Computed values

Pd5Cu6Au in Cmmm by DFT (r2SCAN) => Pd 4d orbital occupancy per atom 9.5, mean energy of the filled palladium 4d states measured from the Fermi level -2.52 eV, Cu 3d orbital occupancy per atom 9.8, mean energy of the filled copper 3d states measured from the Fermi level -2.06 eV, Au 5d orbital occupancy per atom 9.7, mean energy of the filled gold 5d states measured from the Fermi level -4.66 eV
Mg3RuGa2 in Immm by DFT (r2SCAN) => Ru 4d orbital occupancy per atom 7.8, mean energy of the filled ruthenium 4d states measured from the Fermi level -2.13 eV, Ga 4s orbital occupancy per atom 1.4, mean energy of the filled gallium 4s states measured from the Fermi level -6.62 eV, Ga 4p orbital occupancy per atom 3.0, mean energy of the filled gallium 4p states measured from the Fermi level -2.78 eV